DFT results

[DFT-HSE06] ordered Hf0.2Zr0.8 (Immm): density of states within about 0.2 eV of the Fermi energy = 0.597 states/eV per atom
[BEEF-vdW] ordered Sr1.5Ca0.5Zn (P4/mmm): density of states within about 0.2 eV of the Fermi energy = 0.879 states/eV per atom
[WC] W2B3 (Imm2): density of states within about 0.2 eV of the Fermi energy = 0.266 states/eV per atom
[DFT-r2SCAN] AlIn2N2P (P3m1), +1.12% shear, axes [11-20] and [1-100]: density of states within about 0.2 eV of the Fermi energy = 0.091 states/eV per atom, E_strain = 0.303 meV/atom, shear stress τ = 0.498 GPa
[DFT-r2SCAN] Rh3PtCu (R3m), under 2.5 GPa: density of states within about 0.2 eV of the Fermi energy = 1.312 states/eV per atom
[DFT-PBEsol] orthorhombic WP2, (100) biaxial strain, ε = -2%: density of states within about 0.2 eV of the Fermi energy = 0.192 states/eV per atom, E_strain = 16.50 meV/atom, average of the two in-plane principal stresses (tension taken as positive) = -9.297 GPa
[rMS-RPBEl] VInO2 (R-3m) (remark: doubtful: the cells may be in different spin or electronic states, so their differences needn't come from the stated change): density of states within about 0.2 eV of the Fermi energy = 0.523 states/eV per atom, ⟨vF⟩ = 2.292 10⁵ m/s
[DFT (LDA)] CaPdAlSi2 (I-4m2), (100) biaxial strain, ε = +2.4%: density of states within about 0.2 eV of the Fermi energy = 0.225 states/eV per atom
[DFT-PBEsol] LuNi4Au (F-43m): density of states within about 0.2 eV of the Fermi energy = 1.101 states/eV per atom
[DFT-r2SCAN] NiAs-type AlAs (P63/mmc), -2.4% biaxial strain in the (0001) plane: density of states within about 0.2 eV of the Fermi energy = 0.195 states/eV per atom, ⟨vF⟩ = 6.137 10⁵ m/s, average of the two in-plane principal stresses (tension taken as positive) = -4.331 GPa
[vdW-DF3-opt1] BaLa2O2(101) slab (I4/mmm), 8.1 Å thick layer: density of states within about 0.2 eV of the Fermi energy = 1.082 states/eV per atom
[DFT-HSE06] BaZn2PtAu (I4mm): density of states within about 0.2 eV of the Fermi energy = 0.369 states/eV per atom
[DFT-PBEsol] ZrCu2Sb (P63/mmc): density of states within about 0.2 eV of the Fermi energy = 0.561 states/eV per atom
[DFT-r2SCAN] ordered Zr0.5Ti0.5Si (Pmn21): density of states within about 0.2 eV of the Fermi energy = 0.262 states/eV per atom
[DFT-r2SCAN] TaInS2 (P-6m2): density of states within about 0.2 eV of the Fermi energy = 0.334 states/eV per atom, ⟨vF⟩ = 5.329 10⁵ m/s, ħω_p (directional average) = 3.753 eV, Drude ħω_p (ab-plane component) = 4.118 eV, c-axis Drude plasma frequency = 2.887 eV, ρ × λ (directional average) = 22.04 10⁻¹⁶ Ω m²
[GAM] Mo4IrRhCu2 (P4/mmm), (001) biaxial strain, ε = -4.5%: density of states within about 0.2 eV of the Fermi energy = 1.025 states/eV per atom, E_strain = 78.96 meV/atom, average of the two in-plane principal stresses (tension taken as positive) = -21.68 GPa
[DFT-r2SCAN] TaNb2Mo5(100) slab (I4/mmm), 9.0 Å thick layer: density of states within about 0.2 eV of the Fermi energy = 0.733 states/eV per atom
[r2SCAN+SOC] ZrNi5 (Cmmm): density of states within about 0.2 eV of the Fermi energy = 0.987 states/eV per atom
[DFT-HSE06] MgTi2C(11-20) slab (R-3m), 9.2 Å thick layer: density of states within about 0.2 eV of the Fermi energy = 0.602 states/eV per atom
[DFT-HSE06] YTiNbIr2 (I-4m2): density of states within about 0.2 eV of the Fermi energy = 0.510 states/eV per atom
[DFT (LDA)] Zn2Sn2Bi3As (C2): density of states within about 0.2 eV of the Fermi energy = 0.050 states/eV per atom
[DFT-PBEsol] FeCr2S4 (C2/m), under 12 GPa: density of states within about 0.2 eV of the Fermi energy = 0.550 states/eV per atom
[DFT-r2SCAN] VPt4Pd2(100) slab (C2/m), 8.6 Å thick layer: density of states within about 0.2 eV of the Fermi energy = 1.110 states/eV per atom
[r2SCAN+SOC] BaIrIn2 (Cmcm): density of states within about 0.2 eV of the Fermi energy = 0.504 states/eV per atom
[DFT-PBEsol] TaRu (P4/mmm): density of states within about 0.2 eV of the Fermi energy = 0.985 states/eV per atom, ⟨vF⟩ = 4.909 10⁵ m/s
[DFT-r2SCAN] VSSe (P63mc) (remark: not the ground state; doubtful): density of states within about 0.2 eV of the Fermi energy = 0.813 states/eV per atom
[rVV10] BiIn2SbTe6 (Pm), (001) biaxial strain, ε = +3%: density of states within about 0.2 eV of the Fermi energy = 0.171 states/eV per atom, E_strain = 9.203 meV/atom, average of the two in-plane principal stresses (tension taken as positive) = 1.370 GPa
[DFT-HSE06] ordered Cd2PdGa0.5Al0.5 (P-6m2): density of states within about 0.2 eV of the Fermi energy = 0.183 states/eV per atom
[rev-vdW-DF2] PbZnSe2, two-dimensional crystal, two monolayers stacked with a 180° twist, selenium above selenium: density of states within about 0.2 eV of the Fermi energy = 0.370 states/eV per atom, bilayer binding energy = 0.456 J/m²
[DFT-PBEsol] ZrNb2C2 (R-3m), lattice fixed to that of TaNb2C2: density of states within about 0.2 eV of the Fermi energy = 0.301 states/eV per atom, ħω_p (directional average) = 3.239 eV, Drude ħω_p (ab-plane component) = 3.393 eV, c-axis Drude plasma frequency = 2.907 eV, ρ × λ (directional average) = 24.02 10⁻¹⁶ Ω m², ρλ figure of merit for basal-plane transport = 22.61 10⁻¹⁶ Ω m²
[DFT-r2SCAN] Zr8V (I4/mmm), +3% biaxial strain in the (001) plane: density of states within about 0.2 eV of the Fermi energy = 1.478 states/eV per atom, average of the two in-plane principal stresses (tension taken as positive) = 3.629 GPa
[DFT-PBEsol] RhIn2, thin film exposing the (10-10) face, thickness ≈ 13 Å, Ga substituted for the outermost In: density of states within about 0.2 eV of the Fermi energy = 0.470 states/eV per atom